{"compound": "NiBrCl", "space_group": "Cc", "method": "rev-vdW-DF2", "volume of the unit cell [Å³]": 281.7, "number of formula units Z": 4}
{"compound": "ZrSnSr₂O₆", "space_group": "P4/mmm", "method": "GGA-PBEsol", "volume of the unit cell (Z = 1) [Å³]": 137.8, "volume per atom [Å³]": 13.78}